First-principles data

We ran HSE06 on Sc on Sb's site in Ba2ScSbO6 (Fm-3m) and found that its transition level above valence band (-1/-2) is 0.84 eV and its transition level below conduction band (-1/-2) is 4.50 eV.